First-principles data

- YZnTe2 (Amm2): r²SCAN+rVV10 ⟨q_Bader⟩(Y) 1.75 e, ⟨q_Bader⟩(Zn) 0.24 e, ⟨q_Bader⟩(Te) -0.99 e